{"formula": "Cu2Te2Se5", "sg": "No. 12", "xc": "r²SCAN+rVV10", "exfoliation energy [meV Å⁻²]": 21.9, "E_exf per atom [meV per atom]": 63, "E_exf (lower-energy stacking) [meV Å⁻²]": 23.9, "monolayer density of states at the Fermi level [per eV per atom]": 0.09, "single-layer band overlap [eV]": 0.04}